DFT results

## MgRuGa2 (P21/c)
r²SCAN results
energy above the convex hull: 0.0 meV/atom
cohesive energy (E_coh): 3.79 eV/atom
density of states at the Fermi energy: 0.27 per eV per atom
unrenormalised electronic heat capacity coefficient: 2.56 mJ/(mol K²)
mass density: 6.68 g/cm3

## 6H-Ir₂FeBa₃O₉
r2SCAN+U results
energy above the convex hull: 0.0 meV/atom
density of states at the Fermi energy: 0.23 per eV per atom
unrenormalised electronic heat capacity coefficient: 8.2 mJ/(mol K²)
mass density: 8.13 g/cm3
E_form (SOC): -2.086 eV/atom

## ZnAg₂Ba₈ (C2/m, monoclinic)
r²SCAN results
energy above the convex hull: 47 meV/atom
cohesive energy (E_coh): 2.23 eV/atom
density of states at the Fermi energy: 0.84 per eV per atom
unrenormalised electronic heat capacity coefficient: 21.7 mJ/(mol K²)
mass density: 4.56 g/cm3

## Sr2Zn2Ga (C2/c)
r²SCAN results
energy above the convex hull: 41 meV/atom
cohesive energy (E_coh): 2.18 eV/atom
density of states at the Fermi energy: 0.48 per eV per atom
unrenormalised electronic heat capacity coefficient: 5.70 mJ/(mol K²)
mass density: 4.85 g/cm3